Calculated properties

chromium plutonium selenide Cr4PuSe8 (space group R-3m, rhombohedral) / r2SCAN meta-GGA / net magnetic moment: 16.00 μB per formula unit
Mg2ThSiN4 (space group I-42m, tetragonal) / r2SCAN meta-GGA / net magnetic moment: 0.00 μB per formula unit
potassium nickel molybdenum oxide K8Ni2Mo3O16 (space group C2, monoclinic) / r2SCAN+U (remark: the magnetic order is undecided) / net magnetic moment: 2.00 μB per formula unit
LiMg2Si4As7 (space group P2_1, monoclinic) / DFT-LDA / net magnetic moment: 0.00 μB per formula unit
HgIBr (space group Pc, monoclinic) / r2SCAN+D4 / net magnetic moment: 0.00 μB per formula unit
Pr-Pd-Al compound PrPdAl (space group P-62m, hexagonal) / r2SCAN meta-GGA (remark: 4f moments left out) / net magnetic moment: 0.00 μB per formula unit
cesium potassium europium iodide CsKEu2I6 (space group Amm2, orthorhombic) / r2SCAN+rVV10 / net magnetic moment: 14.0 μB per formula unit
CeCr(PO4)2 (space group P-3, trigonal) / r2SCAN+U / net magnetic moment: 2.00 μB per formula unit